Calculated properties

crystal & space group & method & result \\
\hline
Ga$_{2}$In$_{3}$N$_{3}$As$_{2}$ & Imm2 & PET-OMat-S (machine-learned potential) & volume of the conventional unit cell (20 atoms) 372.2 Å³ \\
ThP$_{2}$ & P4/nmm & MACE-MPA-0 (machine-learned potential) & volume of the conventional unit cell (Z = 2) 129.5 Å³; volume per atom 21.58 Å³ \\
GaBa$_{2}$O$_{3}$ & Pc & r2SCAN & volume of the conventional unit cell (Z = 4) 483.6 Å³ \\
NiTa$_{3}$H & P4$_{2}$/mmc & r2SCAN & volume of the conventional unit cell (10 atoms) 136.7 Å³ \\
La$_{3}$As$_{2}$S & P$\bar{3}$m1 & revTPSS & volume of the conventional unit cell 167.2 Å³; number of atoms in the cell 6; volume per atom 27.86 Å³ \\
TiHfC & R3m & SevenNet-l3i5 (machine-learned potential) & volume of the conventional unit cell (hexagonal axes, 36 atoms) 549.1 Å³; volume per atom 15.25 Å³ \\
ZnAgRbO$_{2}$ & I4mm & HSE06 & volume of the conventional unit cell (10 atoms) 193.0 Å³ \\
Be$_{3}$HgSTe$_{3}$ & Amm2 & r2SCAN & volume of the conventional unit cell (16 atoms) 373.6 Å³ \\
Fe3Al2O6 & Pnnm & PBE+U & volume of the conventional unit cell 262.2 Å³; number of formula units Z 2; volume per atom 11.92 Å³ \\
YCu2Al2 & I4/mmm & r2SCAN & volume of the conventional unit cell 170.6 Å³; number of atoms in the cell 10 \\
Zn$_{2}$Cd$_{3}$STe$_{4}$ & Cm & HSE06 & volume of the conventional unit cell (20 atoms) 610.9 Å³; volume per atom 30.54 Å³ \\
Sn$_{7}$ZrCd$_{8}$Cu$_{16}$Te$_{32}$ & I$\bar{4}$2m & r2SCAN+rVV10 & volume of the conventional unit cell 3816 Å³; number of formula units Z 2 \\
FeLaO$_{3}$ & Pm$\bar{3}$m & PBEsol & volume of the conventional unit cell (Z = 1) 55.06 Å³; volume per atom 11.01 Å³ \\
Gd$_{2}$Cs$_{3}$O$_{5}$ & Pm & r2SCAN & volume of the conventional unit cell (20 atoms) 403.8 Å³; volume per atom 20.19 Å³ \\
Pd$_{3}$Fe & R$\bar{3}$m & r2SCAN+rVV10 & volume of the conventional unit cell (hexagonal axes) 170.3 Å³; number of formula units Z 3 \\
Ta$_{6}$Ti$_{2}$O$_{11}$ & P$\bar{3}$m1 & r2SCAN+U & volume of the conventional unit cell 231.8 Å³; number of formula units Z 1 \\